Simulation summary

Calculations on AgBi(SO4)2 [R-3, no. 148] with r2SCAN yield a bulk modulus (K) of 42.7 GPa. Calculations on AlCrAsO6 [P-31c, no. 163] with r²SCAN+U yield a real dielectric function ε1(633 nm) of 2.9 and an ε2 at 633 nm of 1.4. Calculations on KBeP [Pnma, no. 62] with r²SCAN shifted to the HSE06 gap yield a refractive index in the long-wavelength limit of 2.33, a high-frequency dielectric constant of 5.45, a n at 589 nm of 2.55, an optical anisotropy Δn in the long-wavelength limit of 0.352, a birefringence Δn at 589 nm of 0.516 and an Abbe number (νd) of 6.9. With r²SCAN+rVV10, we obtain for Rb3BiSe3 [P2_13, no. 198] a nearest-neighbour bond length d(Bi–Se) of 2.67 angstrom and a nearest-neighbour bond length d(Rb–Se) of 3.37 angstrom. Calculations on Cu2ScAlSe4 [I-42m] (+1.5% biaxial strain in the (001) plane) with Hartree-Fock yield a mean atomic volume of 26.6 Å^3/atom. Calculations on Sc3RhIn3Ge2 [P-62m, no. 189] with r2SCAN (remark: metallic, and in good metals electrons carry most of the heat) yield a Pugh's ductility index (B/G) of 1.74, a longitudinal sound velocity of 5.05 km/s, a speed of sound (transverse waves) of 2.88 km/s, a mean sound speed of 3.20 km/s, a Debye temperature θD of 352 K and a theoretical minimum κL of 0.82 W/mK. With r2SCAN, we obtain for La10Ge3P3 [P-62m, no. 189] a nearest-neighbour bond length d(La–P) of 2.99 angstrom, a nearest-neighbour bond length d(La–Ge) of 3.04 angstrom and a La–La nearest-neighbor distance of 3.09 angstrom. With HSE12s, we obtain for CrTa4VB6 [P2/m, no. 10] a mean atomic volume of 11.0 Å^3/atom.